First-principles data

* Rb5ErO4 (No. 59): PBEsol, with the gap widened to HSE06's (remark: 4f levels left out) electronic permittivity with the gap widened to HSE06's 2.8, static permittivity with the gap widened to HSE06's 8.0